Calculated properties

Crystal; Symmetry; Method; Result
Ag2CuMo2; I4mm; DFT-r2SCAN; "unit cell volume (10 atoms) 152.4 Å³; volume per atom 15.24 Å³"
Ca3O9W2; R-3m; DFT-PBEsol; unit cell volume (hexagonal axes, 42 atoms) 500.8 Å³
Bi17GaIn6O36; P1; r2SCANh; unit cell volume (60 atoms) 972.6 Å³
Ge2Pt2Rb; Fmmm; DFT-PBE; "unit cell volume 511.6 Å³; number of formula units Z 4"
GeNi4Pt4Si7; Pm; DFT-PBE; "unit cell volume 224.3 Å³; number of atoms in the cell 16"
CdI2-type HfSe2; -; vdW-DF3-opt1; "unit cell volume 73.87 Å³; number of atoms in the cell 3; volume per atom 24.62 Å³"
La2Au6Tl; P-3m1; DFT-r2SCAN; unit cell volume (Z = 1) 207.5 Å³
NiAs-type IrSn; -; DFT-PBEsol; unit cell volume (4 atoms) 76.87 Å³
CoFe2Hf6N6; Fmmm; PET-OMat-S (machine-learned potential); "unit cell volume 704.1 Å³; number of atoms in the cell 60"
CuMgScTe3; P21/m; DFT-r2SCAN; "unit cell volume 307.8 Å³; number of formula units Z 2"
In2Te3; Cm; DFT-PBEsol; "unit cell volume 350.5 Å³; number of atoms in the cell 10; volume per atom 35.05 Å³"
AlAs4Ga3; P-4m2; optB88-vdW; "unit cell volume 188.8 Å³; number of atoms in the cell 8"
GeHfO8Si2; P3; DFT-r2SCAN; "unit cell volume 223.2 Å³; number of atoms in the cell 12"
AgAs2La2S; C2/m; SevenNet-0 (machine-learned potential); "unit cell volume (24 atoms) 620.0 Å³; volume per atom 25.83 Å³"
CaCdSeTe2Zn; C2; DFT-PBEsol; "unit cell volume 772.4 Å³; number of formula units Z 4"
Fe3Pt; R-3m; DFT (LDA); unit cell volume (hexagonal axes, 12 atoms) 146.5 Å³